When Co1 Rh4 V4 (I4/mmm, no. 139) is calculated with r2SCAN, the avg. Bader charge (V) is 0.87 e, the avg. Bader charge (Co) is -0.08 e and the avg. Bader charge (Rh) is -0.85 e.
When InPaSe3 (Cmcm) is calculated with r²SCAN+rVV10, the avg. Bader charge (In) is 0.67 e, the avg. Bader charge (Pa) is 2.16 e and the avg. Bader charge (Se) is -0.94 e.
When Al1 Ir1 O4 (Cmmm, no. 65) is calculated with r2SCAN, the avg. Bader charge (Al) is 2.59 e, the avg. Bader charge (Ir) is 2.12 e and the avg. Bader charge (O) is -1.18 e.
When Al2 Hf2 Ni3 Pd1 (P-4m2, no. 115) is calculated with r2SCAN, the avg. Bader charge (Hf) is 1.60 e, the avg. Bader charge (Ni) is -1.29 e, the avg. Bader charge (Pd) is -1.78 e and the avg. Bader charge (Al) is 1.23 e.
When As2 Pd7 Zn1 (I4/mmm, no. 139) is calculated with r2SCAN, the avg. Bader charge (Pd) is -0.13 e, the avg. Bader charge (Zn) is 0.57 e and the avg. Bader charge (As) is 0.16 e.
We ran r2SCAN on Hf2 N6 Ti3 Zr1 (C2/m, no. 12) and found that its avg. Bader charge (Hf) is 2.11 e, its avg. Bader charge (Zr) is 1.97 e, its avg. Bader charge (Ti) is 1.79 e and its avg. Bader charge (N) is -1.92 e.
When Ti3 Zn7 (C2/m, no. 12) is calculated with r2SCAN, the avg. Bader charge (Ti) is 1.14 e and the avg. Bader charge (Zn) is -0.49 e.
When Al3 Ba2 Mg1 Zn4 (P-4m2, no. 115) is calculated with r2SCAN, the avg. Bader charge (Ba) is 1.17 e, the avg. Bader charge (Mg) is 1.34 e, the avg. Bader charge (Zn) is -1.05 e and the avg. Bader charge (Al) is 0.17 e.